Crystal; Space group; Method; Remark; B/G ratio; Longitudinal speed of sound [km/s]; Shear wave velocity [km/s]; Mean sound velocity vm [km/s]; θD [K]; Minimum lattice thermal conductivity κ_min [W/m-K]
Pd2Si2Tb; I4/mmm; r²SCAN; metallic, and in good metals electrons carry most of the heat; 2.38; 5.16; 2.68; 3.00; 347; 0.89
Mn2ZnGa2; C2/m; r²SCAN; metallic, and in good metals electrons carry most of the heat; 2.03; 4.21; 2.30; 2.56; 305; 0.78
C2SSbV4; P-6m2; r²SCAN; metallic, and in good metals electrons carry most of the heat; 2.05; 6.24; 3.39; 3.79; 487; 1.4
Cu2NiSi; I-4m2; r²SCAN; metallic, and in good metals electrons carry most of the heat; 3.64; 5.73; 2.57; 2.90; 387; 1.2
Al4Au3La2Ti; P-4m2; r²SCAN; metallic, and in good metals electrons carry most of the heat; 2.48; 4.23; 2.16; 2.42; 261; 0.62